Calculated properties

Task: estimate the DFT-r2SCAN result for NaLi₂Sc₅W₁₀Mo₂ (space group P4mm).
Answer: volume 19 Å³ per atom

Task: estimate the HSE06+SOC result for LuIrSi (space group Pnma).
Answer: undoped conductivity over relaxation time (c, 300 K) 88 ×10¹⁸ per Ω m s, undoped conductivity over relaxation time (c, 600 K) 89 ×10¹⁸ per Ω m s and undoped conductivity over relaxation time (c, 900 K) 90 ×10¹⁸ per Ω m s

Task: estimate the DFT-r2SCAN result for YPdGa (space group P-6m2).
Answer: plasma frequency 5.24 eV, rms Fermi velocity 6.23 ×10⁵ m/s, resistivity times mean free path 11.6 ×10⁻¹⁶ Ω m², lowest plasma frequency 4.94 eV, highest plasma frequency 5.38 eV and resistivity times mean free path along best axis 11.5 ×10⁻¹⁶ Ω m²

Q: What does SOGGA give for Sb_Ge (site 1 of 2) in YGe₂NbO₈ (space group I-4m2) (1 in 6)?
A: The substitution energy is 3.0 eV.

Q: What does DFT-r2SCAN give for Ag₉Ga₂Sn (space group P4/mmm)?
A: The interband ε2 (3 eV) is 7.5 and the interband ε2 (5 eV) is 3.8.

Q: What does DFT-r2SCAN give for Y₂Ni₃P₄ (space group P-4m2)?
A: The plasma frequency is 3.42 eV, the rms Fermi velocity is 4.57 ×10⁵ m/s, the resistivity times mean free path is 20.5 ×10⁻¹⁶ Ω m², the lowest plasma frequency is 2.63 eV, the highest plasma frequency is 3.76 eV and the resistivity times mean free path along best axis is 17.7 ×10⁻¹⁶ Ω m².

Q: What does r2SCAN+rVV10 give for WMoSe₃S (space group P-6m2)?
A: The rms displacement along one axis at 0 K (W) is 0.027 Å, the rms displacement along one axis at 0 K (Mo) is 0.032 Å, the rms displacement along one axis at 0 K (Se) is 0.036 Å and the rms displacement along one axis at 0 K (S) is 0.044 Å.

Q: What does DFT-r2SCAN give for FeRhPt₆ (space group P4/mmm)?
A: The formation energy is -0.1 eV per atom.

Q: What does DFT-r2SCAN give for Sb₃₆Te₂₆Ge₂₄S₁₄ glass (remark: a learned potential made the glass)?
A: The static dielectric constant is 27.993.

Q: What does r2SCAN+SOC give for p-type conduction in Li₂UMo₂O₁₀ (space group P-1) (remark: The holes are so heavy that they may hop rather than move in bands, which the calculation assumes)?
A: The Seebeck coefficient at 600 K (doping 1e+18 per cm³) is 786 μV/K, the Seebeck coefficient at 600 K (doping 1e+19 per cm³) is 588 μV/K, the Seebeck coefficient at 600 K (doping 1e+20 per cm³) is 388 μV/K and the Seebeck coefficient at 600 K (doping 1e+21 per cm³) is 182 μV/K.

Task: estimate the DFT-r2SCAN result for Mg3Ga5 (space group Cmcm).
Answer: states at the Fermi level per eV per atom of its element (Ga 4s) 0.060 and states at the Fermi level per eV per atom of its element (Ga 4p) 0.23

Task: estimate the HISS result for B₂Al₂NAs₂P (space group P1).
Answer: volume 14 Å³ per atom

Task: estimate the DFT-r2SCAN result for the 121Sb Mössbauer spectrum of Li₂La₃AmSb₂O₁₂ (space group P1).
Answer: mean isomer shift against InSb 8.07 mm/s

Task: estimate the DFT-r2SCAN result for TmNpO4 (space group R-3m).
Answer: volume 12 Å³ per atom

Q: What does DFT-HSE06 give for the (101) surface of Sc3Pt2In (space group P4/mmm) (6.3 Å film) (remark: doubtful: it includes the strain energy of another functional's geometry)?
A: The surface energy is 1.5 J/m².

Task: estimate the DFT-r2SCAN result for FeB-type YNi (space group Pnma).
Answer: field gradient Vzz (Y) -5.06 ×10²¹ V/m², field gradient's asymmetry (Y) 0.59, field gradient Vzz (Ni) 3.00 ×10²¹ V/m², field gradient's asymmetry (Ni) 0.58, quadrupole coupling size (Ni) 11.7 MHz and highest NQR line (Ni) 6.19 MHz